First-principles data

Formula & Symmetry & Method & Result \\
\hline
TiTa₂CN₂ & P6̄m2 & DFT-r2SCAN & volume of the conventional unit cell (Z = 1) 64.05 Å³; volume per atom 10.68 Å³ \\
NbTiSr₂O₆ & P4/mmm & DFT-PBEsol & conventional cell volume 124.2 Å³; number of formula units Z 1 \\
Ta₂SrCs₂O₇ & I4/mmm & DFT-r2SCAN & unit cell volume (Z = 2) 389.5 Å³; volume per atom 16.23 Å³ \\
C₂H₈INS & P2₁/c & r2SCAN+rVV10 & unit cell volume 616.7 Å³; number of formula units Z 4 \\
PdPt₃Ge₂Si₂ & Pm & MACE-MPA-0 (machine-learned potential) & unit cell volume (8 atoms) 126.9 Å³ \\
Pb2IF3 & Cmcm & DFT-r2SCAN & unit-cell volume (Z = 4) 591.1 Å³; volume per atom 24.63 Å³ \\
In₂GeS & I4̄2d & r2SCAN+rVV10 & unit cell volume (16 atoms) 438.9 Å³ \\
LiBH4 & Pnma & DFT-r2SCAN & unit cell volume (Z = 4) 205.7 Å³ \\